Computed values

[r2SCAN + SOC] Ge1 S1 Se1 (space group No. 25), conduction-band electrons (remark: The undoped crystal's own electrons and holes change the coefficient by 10 μV/K or more up to 10¹⁹ per cm³ at 600 K and up to 10¹⁹ at 900 K, and the second set's often at heavier doping and lower temperature too. Those values hang on the gap, and on giving electrons and holes the same relaxation time. r2SCAN usually makes a gap too narrow. HSE06 gives these bands a gap of 0.92 eV): peak relaxation-time-normalized power factor at 300 K with S at least 100 μV K⁻¹ in absolute value = 4.5 ×10¹⁰ W/(m K² s), peak relaxation-time-normalized power factor at 600 K with S at least 100 μV K⁻¹ in absolute value = 24 ×10¹⁰ W/(m K² s), peak relaxation-time-normalized power factor at 900 K with S at least 100 μV K⁻¹ in absolute value = 49 ×10¹⁰ W/(m K² s)
[r2SCAN + SOC] Bi1 O6 Y3 (space group No. 36), hole-type charge carriers: maximum power factor divided by relaxation time at 300 K = 4.6 ×10¹⁰ W/(m K² s), maximum power factor divided by relaxation time at 600 K = 9.1 ×10¹⁰ W/(m K² s), maximum power factor divided by relaxation time at 900 K = 11 ×10¹⁰ W/(m K² s)